NiPd12Zn3 (P4/mmm) was studied in r²SCAN, where its magnetization equals 0.12 T.
Within r2SCAN+rVV10, BaTiN2 (Pbca) is found to have a density ρ of 5.27 g cm⁻³, an E_hull (compound itself excluded from the hull) of 48 meV per atom and a crystal binding energy relative to isolated atoms of 5.73 eV per atom.
Bi2S3 (bismuth sulfide) (P2_1/m) (spin-paired calculation) was studied in r2SCAN+rVV10, where its E_f equals -0.4 eV per atom. When Bi2S3 (orthorhombic, Pnma) is measured, the formation enthalpy is -143.1 kJ/mol (298 K).
Li4CoH6 (P4/mnc) was studied in r²SCAN, where its lightness in the CIE L*a*b* color space equals 35, its a* value equals 44, its b* coordinate in CIELAB colour space equals 7 and its C* (CIELAB color) equals 44.
Within r2SCAN shifted to the HSE06 gap, V3Sb(PO4)6 (P1) is found to have a real part of the refractive index at 589 nm with the electric field 41° off the b axis of 0.50, a refractive index at 589 nm at 40° to the c axis of 0.90 and a refractive index at 589 nm for light polarized at 10° to a of 2.37.
Cs2CuK2RbSb2 (R-3m) was studied in r2SCAN+rVV10, where its shear modulus equals 9.2 GPa, its Young's modulus E equals 23.4 GPa, its negative ratio of transverse to axial strain equals 0.28, its density ρ equals 4.00 g cm⁻³, its bulk modulus −V(∂P/∂V) equals 17.5 GPa and its universal elastic anisotropy (AU) equals 3.2.
GaZr3 (Pm-3n) was studied in r²SCAN, where its Zr–Zr nearest-neighbor distance equals 2.75 Å and its minimum Zr–Ga interatomic distance equals 3.07 Å.
BaO4RuSr (I4mm) was studied in r²SCAN, where its mean Bader charge on barium atoms equals 1.54 e, its mean Bader charge on strontium atoms equals 1.61 e, its mean Bader charge on ruthenium atoms equals 1.80 e and its mean Bader charge on oxygen atoms equals -1.24 e.
As2Hf6Ru (P-62m) was studied in r²SCAN, where its plasma energy equals 3.28 eV, its root mean square (RMS) electron velocity on the Fermi surface equals 3.33 ×10⁵ m/s, its ρλ equals 16.6 ×10⁻¹⁶ Ω m², its smallest principal plasma frequency equals 2.08 eV, its Drude plasma energy (maximum over directions) equals 4.87 eV and its resistivity scaling figure of merit ρλ for the best axis equals 8.24 ×10⁻¹⁶ Ω m².
BaGe6La (P-6m2) was studied in r²SCAN, where its average volume per atom equals 24 Å³/atom.
Within r2SCAN+rVV10, Br6GaIn2Np (R3) is found to have a hull distance of 106 meV per atom, a crystal binding energy relative to isolated atoms of 3.32 eV per atom, a density ρ of 4.77 g cm⁻³ and an E_form (SOC) of -1.079 eV per atom.
AuSeTl (Imma) was studied in r2SCAN+rVV10, where its ρλ along the worst axis equals 705 ×10⁻¹⁶ Ω m².
Within r²SCAN, Co16Si7Zr6 (Fm-3m) is found to have a maximum sphere-projected spin moment of 1.22 μ_B and an E(best non-AM order) − E(best AM order) of -70 meV per magnetic atom.
Al2V3 (C2/c) was studied in r²SCAN, where its average Bader volume per V atom equals 13.7 Å^3 and its average Bader volume per Al atom equals 14.3 Å^3.
P63/mmc Ru(0001) on Fm-3m Li2S(111) was studied in r2SCAN+rVV10 with HSE06 band edges (remark: this method failed a lab check: a barrier's change between two metals on one substrate), where its Schottky barrier to the conduction band equals 1.50 eV and its Schottky barrier to the valence band equals 2.83 eV.
Cr4GeSe8 (F-43m) was studied in r2SCAN, at 300 K with vibrations, where its vibrationally corrected r²SCAN volume at 300 K equals 22.44 Å³/atom.
La2H4Se (R-3m) was studied in r²SCAN, where its second-order elastic constant C11 equals 153 GPa, its second-order elastic constant C12 equals 42.2 GPa, its second-order elastic constant C13 equals 30.1 GPa, its second-order elastic constant C33 equals 136 GPa, its second-order elastic constant C44 equals 33.2 GPa and its second-order elastic constant C14 equals 2.4 GPa.
AsCuLa2S5 (Cmc2_1) was studied in r²SCAN, where its second-order elastic constant C11 equals 130 GPa, its second-order elastic constant C12 equals 57.1 GPa, its second-order elastic constant C13 equals 53.3 GPa, its second-order elastic constant C22 equals 86.4 GPa, its second-order elastic constant C23 equals 36.2 GPa and its second-order elastic constant C33 equals 103 GPa.
Within DD-RSH-CAM, O vacancy in Nd(IO3)3 (P21/c) (site 4e at 0.33 0.59 0.88) (remark: 4f levels left out) is found to have a (+/2+) double donor level above the valence band of 2.46 eV, a (+/2+) double donor level below the conduction band of 3.85 eV, a (0/+) donor level above the valence band of 2.51 eV and a (0/+) donor level below the conduction band of 3.80 eV.
BaSi2Sr (Amm2) was studied in r²SCAN, where its intraband plasma frequency Ωp equals 2.0 eV, its root-mean-square Fermi velocity equals 0.42 ×10⁶ m/s, its D(EF) including both spins equals 0.27 per eV per atom, its λe-ph equals 0.17, its electron-phonon coupling parameter for transport equals 0.19 and its phonon energy ħω where cumulative λtr(ω) reaches λtr/2 equals 21 meV.
Within HSE06 with spin-orbit coupling, Ba3Bi3NbO (Pnma) is found to have a computed energy band gap of 0.8 eV.
Ga4RhSr (Pmma) was studied in r²SCAN, where its Sr-4d N(EF) per eV per Sr atom equals 0.21, its Rh-4d N(EF) per eV per Rh atom equals 0.24, its Ga-4s N(EF) per eV per Ga atom equals 0.031 and its Ga-4p N(EF) per eV per Ga atom equals 0.23.
AuCsTe2Zn (Cmme) was studied in SevenNet-0 (machine-learned potential), where its average volume per atom equals 37 Å³/atom.
Ac3BiSn4O14 (R-3m) was studied in r²SCAN, where its electron occupation of the 6s subshell per bismuth atom equals 1.8, its barycentre of the filled part of the Bi 6s band referenced to the valence band edge Ev equals -7.62 eV, its electron occupation of the 6p subshell per bismuth atom equals 1.3, its barycentre of the filled part of the Bi 6p band referenced to the valence band edge Ev equals -3.08 eV, its electron occupation of the 6d subshell per actinium atom equals 1.0 and its barycentre of the filled part of the Ac 6d band referenced to the valence band edge Ev equals -2.27 eV.
Within PBEsol, FePd6Zr (P4/mmm) is found to have a Drude plasma energy ħω_p in the majority-spin channel of 3.0 eV, a majority-spin DOS at EF of 0.15 per eV per atom, an e–ph coupling parameter λ_maj of majority-spin electrons of 0.12, a majority-spin transport electron-phonon coupling constant of 0.12, an ωp for minority-spin electrons of 1.9 eV and a minority-spin DOS at EF of 0.23 per eV per atom.
Within r2SCAN+rVV10, Sb2Se3 (R-3c) is found to have a valence-band hole effective mass within the ab plane of 0.12 m0 and a c-axis hole mass mh,c of 0.28 m0.
Within r2SCAN with HSE06 band edges, fluorine at the oxygen position in BNa2O3Rb (Pmmn) (2b (0.25 0.75 0.96), allowed μi giving the lowest defect E_form) is found to have a formation energy (charge +1, Fermi level at VBM) of -1.59 eV, a formation energy (charge 0, Fermi level at VBM) of 2.40 eV and a formation energy (charge -1, Fermi level at VBM) of 6.96 eV.
TaGa (Cmcm) was studied in r²SCAN, where its ρλ along the worst axis equals 28.5 ×10⁻¹⁶ Ω m².
A native bismuth interstitial in kyawthuite (bismuth antimonate) was studied in r2SCAN with HSE06 band edges (remark: further charges may be stable), where its ZPL energy for hole capture by the +2 charge state equals 3.21 eV, its reorganisation energy λ for hole capture by a centre of charge +2 equals 0.77 eV, its mean phonon energy ħω for hole capture at q = +2 equals 38 meV, its S (Huang–Rhys, lower bound) for h⁺ capture at q = +2 equals 20.1, its classical barrier for nonradiative hole capture in charge state +2 equals 1.93 eV and its PL band maximum ħω_max for radiative capture of a VBM hole in charge state +2 equals 2.44 eV.
Within HSE12, InN4Sc2Y (R-3m) is found to have a computed minimum direct band gap of 3.031 eV.
Within PBEsol, Br5CdClRbY (P1) ([001] axis strained uniaxially by -1%) is found to have a frequency of the lowest Γ-point optical mode (negative values denote imaginary frequencies) of 28.60 cm⁻¹, a relative permittivity εr (electronic contribution, averaged over directions) of 3.133 and a zero-frequency electronic refractive index (directional average) of 1.770.
RbTl2CuCl5 (I422) was studied in r2SCAN+U+rVV10, where its hull distance equals 18 meV per atom, its density ρ equals 4.93 g cm⁻³ and its E_form (SOC) equals -1.227 eV per atom.